First-principles data

Compound & Symmetry & Method & Result \\
\hline
BaPd$_5$Si$_3$ & Cmcm & r²SCAN & field gradient Vzz (Ba) 5.93 ×10²¹ V/m²; field gradient's asymmetry (Ba) 0.46; quadrupole coupling size (Ba) 33.9 MHz; highest NQR line (Ba) 17.5 MHz \\
K2Au(HF2)F4 & P-1 & r²SCAN & field gradient Vzz (K) 1.31 ×10²¹ V/m²; field gradient's asymmetry (K) 0.75; quadrupole coupling size (K) 1.92 MHz; highest NQR line (K) 1.04 MHz; field gradient's asymmetry (H) 0.07 \\
Sr$_2$PH & P2$_1$/c & r²SCAN & field gradient Vzz (P) -0.77 ×10²¹ V/m²; field gradient's asymmetry (P) 0.86; field gradient Vzz (H) -0.102 ×10²¹ V/m²; field gradient's asymmetry (H) 0.78; quadrupole coupling size (H) 0.0071 MHz; highest NQR line (H) 0.0067 MHz \\
Pd$_2$CuZn$_3$Al$_3$ & P-62m & r²SCAN & field gradient Vzz (Al) -0.97 ×10²¹ V/m²; field gradient's asymmetry (Al) 0.50; quadrupole coupling size (Al) 3.42 MHz; highest NQR line (Al) 0.983 MHz \\
UTeF & P-6m2 & r²SCAN & field gradient Vzz (Te) 7.19 ×10²¹ V/m²; field gradient's asymmetry (Te) 0.13; field gradient Vzz (F) -5.99 ×10²¹ V/m²; field gradient's asymmetry (F) 0.02 \\
Ba$_2$SrPt$_2$ & C2/m & r²SCAN & field gradient Vzz (Ba) -6.29 ×10²¹ V/m²; field gradient's asymmetry (Ba) 0.68; quadrupole coupling size (Ba) 35.9 MHz; highest NQR line (Ba) 19.3 MHz; field gradient Vzz (Sr) 10.5 ×10²¹ V/m²; field gradient's asymmetry (Sr) 0.01 \\
CaMg3Zn4 & Pmma & r²SCAN & field gradient Vzz (Ca) 1.05 ×10²¹ V/m²; field gradient's asymmetry (Ca) 0.60; quadrupole coupling size (Ca) 1.04 MHz; highest NQR line (Ca) 0.215 MHz \\
CaMg7 & P-6m2 & r²SCAN & field gradient Vzz (Ca) 0.98 ×10²¹ V/m²; field gradient's asymmetry (Ca) 0.00; quadrupole coupling size (Ca) 0.963 MHz; highest NQR line (Ca) 0.206 MHz \\
K$_3$RbCs$_2$I$_6$ & C2/m, no. 12 & r2SCAN+rVV10 & field gradient Vzz (Cs) -2.49 ×10²¹ V/m²; field gradient's asymmetry (Cs) 0.27; quadrupole coupling size (Cs) 0.206 MHz; highest NQR line (Cs) 0.044 MHz; field gradient Vzz (Rb) -1.11 ×10²¹ V/m²; field gradient's asymmetry (Rb) 0.48 \\
Ba$_2$MgAu$_7$ & P-4m2 & r²SCAN & field gradient Vzz (Ba) 3.53 ×10²¹ V/m²; field gradient's asymmetry (Ba) 0.21; quadrupole coupling size (Ba) 20.1 MHz; highest NQR line (Ba) 10.1 MHz; field gradient Vzz (Mg) 0.42 ×10²¹ V/m²; field gradient's asymmetry (Mg) 0.00 \\
FrFeBr$_4$ & P2$_1$/c & r2SCAN+U+rVV10 & field gradient Vzz (Fr) 2.76 ×10²¹ V/m²; field gradient's asymmetry (Fr) 0.94; field gradient Vzz (Fe) -1.45 ×10²¹ V/m²; field gradient's asymmetry (Fe) 0.60 \\
SrMg$_2$In$_4$ & I4/mmm & r²SCAN & field gradient Vzz (Sr) 1.95 ×10²¹ V/m²; field gradient's asymmetry (Sr) 0.00; quadrupole coupling size (Sr) 14.4 MHz; highest NQR line (Sr) 2.39 MHz; field gradient Vzz (Mg) -1.02 ×10²¹ V/m²; field gradient's asymmetry (Mg) 0.00 \\